- cotunnite-type CaH2 in Pnma, orthorhombic: B3LYP cell volume (12 atoms) 144.8 Å³
- Mg4Cd4Zn7GeSe16 in C2, monoclinic: r²SCAN conventional cell volume 3264 Å³, number of atoms in the cell 128
- TmMg3 in R-3m, rhombohedral: GGA-PBE conventional cell volume (hexagonal axes) 1487 Å³, number of atoms in the cell 60
- ZrPt2In in Pmmm, orthorhombic: HISS unit cell volume 73.53 Å³, number of formula units Z 1, volume per atom 18.38 Å³